First-principles data

Compound, Space group, Method, Result
DyGa, #63, r2SCAN meta-GGA, site moments without 4f moments (Dy) 0.09 μB
Ho6CoTe2, P-62m, r2SCAN+rVV10, site moments without 4f moments (Co) 0.97 μB